r2SCAN with HSE06 band edges predicts that a chlorine atom occupying an oxygen lattice site in trigonal InGeO3 (P-31m) has a transition level above valence band (+1/0) of 2.69 eV and a transition level below conduction band (+1/0) of 0.05 eV.

DD-RSH-CAM gives a tin atom occupying a bismuth lattice site in monoclinic BiIn2GaS6 (P21/m) (remark: further charges may be stable) a transition level above valence band (+1/-1) of 1.23 eV and a transition level below conduction band (+1/-1) of 1.77 eV.

hybrid DFT (HSE06) gives a silicon vacancy in monoclinic ordered ZnGe0.5Si0.5N2 (P21) (remark: further charges may be stable) a transition level above valence band (+2/+1) of 1.44 eV, a transition level below conduction band (+2/+1) of 2.72 eV, a transition level above valence band (+1/0) of 2.14 eV and a transition level below conduction band (+1/0) of 2.02 eV.

hybrid DFT (HSE06) predicts that an oxygen vacancy in tetragonal LiBO2 (remark: further charges may be stable) has a transition level above valence band (+2/0) of 4.31 eV and a transition level below conduction band (+2/0) of 4.90 eV.